First-principles data

crystal & symmetry & theory & result \\
\hline
InNaO & No. 123 & GGA-PBE & volume of the conventional unit cell (3 atoms) 52.57 Å³ \\
TiWCN & Cm & PET-MAD-S 1.6 (machine-learned potential) & volume of the conventional unit cell 243.1 Å³; number of formula units Z 6 \\